Calculated properties

Crystal, Space group, Theory, Magnetic moment [μB/formula unit]
BRu4, P-6m2, DFT-r2SCAN, 0.00
BaCuMnSe3, Cmcm, DFT-PBEsol, 4.02